Computed values

With DD-RSH-CAM, we obtain for Pd_C in cubic diamond (carbon) a transition level ε(-/2-) measured from the VBM of 5.07 eV and a transition level ε(-/2-) measured down from the CBM of 0.50 eV. Calculations on monoclinic Li3MnTi2S6 in C2/m with r2SCAN yield a nearest-neighbour bond length d(Ti–S) of 2.43 angstrom, a nearest-neighbour bond length d(Li–S) of 2.52 angstrom and a nearest-neighbour bond length d(Mn–S) of 2.54 angstrom. With r2SCAN0, we obtain for Ca_Mg in cubic magnesium hexafluorotitanate in Fm-3m (sublattice concentration 1/8) a calculated largest spacing between adjacent energy levels near the Fermi level of 8.039 eV and a calculated E_LUMO − E_HOMO of 8.039 eV. Calculations on hexagonal HfCrSi in P-62m with r2SCAN yield an average interband dielectric loss factor ε″ over the 800–2500 nm band of 27. With r2SCAN, we obtain for orthorhombic BaSi2O2N2 in Cmc2_1 an electron effective mass along c of 0.45 m_0, a me* along b of 0.45 m_0 and an electron effective mass me* along the a direction of 28 m_0. With r2SCAN50, we obtain for Rh_Mg in antifluorite dimagnesium carbide (with 3.85% rhodium) (remark: doubtful: the cell's symmetry or starting geometry may have kept it from a lower structure) a calculated largest spacing between adjacent energy levels near the Fermi level of 3.013 eV, a calculated E_LUMO − E_HOMO of 3.013 eV, a net μ_spin per cell of 3 Bohr magnetons and a maximum local spin moment of 1.791 Bohr magnetons. With r2SCAN+U, we obtain for BaSn2VF8 in P-1 a 44 component of the elastic stiffness tensor in Voigt notation of 16.8 GPa, a 55 component of the elastic stiffness tensor in Voigt notation of 19.0 GPa, a 66 component of the elastic stiffness tensor in Voigt notation of 34.4 GPa, a 14 component of the elastic stiffness tensor in Voigt notation of -3.6 GPa, a 15 component of the elastic stiffness tensor in Voigt notation of -1.0 GPa and a 16 component of the elastic stiffness tensor in Voigt notation of -2.6 GPa. With r2SCAN+rVV10 shifted to the HSE06 gap, we obtain for tetragonal RbLiCdSe2 in I-4m2 a refractive index perpendicular to the c axis at 589 nm of 2.35 and an index of refraction for c-polarized light (589 nm) of 2.36.